Computed values

Y3Ni13B2 (P6/mmm, #191), +1.5% biaxial (0001) strain at constant perpendicular cell length by CHGNet 0.3.0 (machine-learned potential) → total energy per atom referenced to zero strain 5.721 meV atom⁻¹, mean in-plane stress σ∥ (positive = tensile) 4.541 GPa
silicon(IV) oxide (SiO2) (Pna2_1, #33), ε_[001] = -1.5%, uniaxial by non-SCC DFTB (tight binding) → total energy per atom referenced to zero strain 0.780 meV atom⁻¹, uniaxial stress (tension positive) -1.139 GPa
SnGeSSe (R3m), +3% biaxial strain in the (0001) plane by PET-OMat-S (machine-learned potential) → total energy per atom referenced to zero strain 8.079 meV atom⁻¹, mean in-plane stress σ∥ (positive = tensile) 1.761 GPa
NaMgAs (P4/nmm), +1% biaxial strain in the (001) plane by DFT-PBEsol → total energy per atom referenced to zero strain 0.778 meV atom⁻¹, mean in-plane stress σ∥ (positive = tensile) 0.697 GPa
K2NiF4-type distrontium titanate, ε_[001] = -1%, uniaxial by PET-MAD-S 1.6 (machine-learned potential) → total energy per atom referenced to zero strain 0.923 meV atom⁻¹, uniaxial stress (tension positive) -2.144 GPa
ordered Cd0.5Zn0.5S (P-4m2, #115), biaxially strained by -1.2% in the (001) plane by RPBE → total energy per atom referenced to zero strain 1.446 meV atom⁻¹, mean in-plane stress σ∥ (positive = tensile) -0.780 GPa
MnFe2CoNi8 (Pmm2, #25), biaxially strained by +1.6% in the (010) plane by MEAM (force field) → total energy per atom referenced to zero strain 4.482 meV atom⁻¹, mean in-plane stress σ∥ (positive = tensile) 3.901 GPa
Ti2InC MAX phase, +2% biaxial (0001) strain at constant perpendicular cell length by DFT-PBEsol (remark: doubtful) → total energy per atom referenced to zero strain 13.17 meV atom⁻¹
Al2BAs3 (P3m1, #156), sheared by +2.4% between the [1-100] and [0001] axes by PET-MAD-S 1.6 (machine-learned potential) → total energy per atom referenced to zero strain 1.432 meV atom⁻¹, shearing stress 1.050 GPa
KZnP (P6_3/mmc, #194), biaxially strained by +1% in the (0001) plane by DFT (r2SCAN) → total energy per atom referenced to zero strain 1.907 meV atom⁻¹, mean in-plane stress σ∥ (positive = tensile) 1.511 GPa
TiSiC2 (P-4m2, #115), biaxially strained by +2% in the (110) plane by rSCAN → total energy per atom referenced to zero strain 5.652 meV atom⁻¹, mean in-plane stress σ∥ (positive = tensile) 3.911 GPa
B6P (R-3m), +2.4% biaxial strain in the (0001) plane, other dimensions held by DFT-PBEsol → total energy per atom referenced to zero strain 15.56 meV atom⁻¹, mean in-plane stress σ∥ (positive = tensile) 12.42 GPa